First-principles data

hafnium niobium carbide Hf5NbC5 (space group #12) by DFT-r2SCAN => modulus of elasticity in shear 161 GPa, elastic modulus 390 GPa, ν 0.21, crystal density 11.9 g/cm³, B 227 GPa, universal anisotropy index (5G_V/GR + KV/KR − 6) 0.04
Sc3Rh4In (space group R-3m) by DFT-r2SCAN => modulus of elasticity in shear 69.5 GPa, elastic modulus 182 GPa, ν 0.31, crystal density 8.36 g/cm³, B 157 GPa, universal anisotropy index (5G_V/GR + KV/KR − 6) 0.03
Pd13Be11Ga2 (space group P4/mmm) by DFT-r2SCAN => modulus of elasticity in shear 48 GPa, elastic modulus 133 GPa
NiPdTeO6 (space group P42nm) by r²SCAN+U => modulus of elasticity in shear 75.7 GPa, elastic modulus 202 GPa, ν 0.33, crystal density 6.69 g/cm³, B 199 GPa, universal anisotropy index (5G_V/GR + KV/KR − 6) 7.4
tin tantalum niobium oxide SnTaNbO6 (space group #163) by DFT-r2SCAN => modulus of elasticity in shear 43.3 GPa, elastic modulus 114 GPa, ν 0.31, crystal density 6.44 g/cm³, B 85.6 GPa, universal anisotropy index (5G_V/GR + KV/KR − 6) 1.4
Fr2RbInF6 (space group Fm-3m) by DFT-r2SCAN => modulus of elasticity in shear 14.9 GPa, elastic modulus 39.1 GPa, ν 0.31, crystal density 5.84 g/cm³, B 34.8 GPa, universal anisotropy index (5G_V/GR + KV/KR − 6) 1.4
Bi2OSe2 (space group #36) by r²SCAN+rVV10 => modulus of elasticity in shear 20.9 GPa, elastic modulus 54.5 GPa, ν 0.30, crystal density 8.03 g/cm³, B 45.4 GPa, universal anisotropy index (5G_V/GR + KV/KR − 6) 1.4
gold indium sulfide AuInS2 (space group #166) by DFT-r2SCAN => modulus of elasticity in shear 15.7 GPa, elastic modulus 43.8 GPa, ν 0.39, crystal density 6.55 g/cm³, B 58.8 GPa, universal anisotropy index (5G_V/GR + KV/KR − 6) 13
Sc6AlB8O3 (space group #164) by DFT-r2SCAN => modulus of elasticity in shear 134 GPa, elastic modulus 327 GPa
InTe2Se (space group #14) by r²SCAN+rVV10 => modulus of elasticity in shear 13 GPa, elastic modulus 32 GPa
Tl2ScSbTe4 (space group #10) by r²SCAN+rVV10 => modulus of elasticity in shear 22.1 GPa, elastic modulus 55.5 GPa, ν 0.26, crystal density 6.96 g/cm³, B 37.9 GPa, universal anisotropy index (5G_V/GR + KV/KR − 6) 1.9
potassium chromite (space group #166) by r²SCAN+U => modulus of elasticity in shear 81.0 GPa, elastic modulus 201 GPa, ν 0.24, crystal density 4.25 g/cm³, B 129 GPa, universal anisotropy index (5G_V/GR + KV/KR − 6) 0.56
Ba3IrPt intermetallic (space group #166) by r²SCAN+rVV10 => modulus of elasticity in shear 6.1 GPa, elastic modulus 16.8 GPa, ν 0.37, crystal density 6.51 g/cm³, B 17.6 GPa, universal anisotropy index (5G_V/GR + KV/KR − 6) 8.9
Ca2NiRhGe4 (space group Amm2) by DFT-r2SCAN => modulus of elasticity in shear 34.3 GPa, elastic modulus 89.5 GPa, ν 0.30, crystal density 5.99 g/cm³, B 70.2 GPa, universal anisotropy index (5G_V/GR + KV/KR − 6) 1.2
Ba3Pt3Ga8 intermetallic (space group #71) by DFT-r2SCAN => modulus of elasticity in shear 31.7 GPa, elastic modulus 80.6 GPa, ν 0.27, crystal density 8.12 g/cm³, B 56.0 GPa, universal anisotropy index (5G_V/GR + KV/KR − 6) 0.44
Zr5Ni intermetallic (space group #123) by DFT-r2SCAN => modulus of elasticity in shear 39.4 GPa, elastic modulus 105 GPa, ν 0.33, crystal density 6.83 g/cm³, B 103 GPa, universal anisotropy index (5G_V/GR + KV/KR − 6) 0.74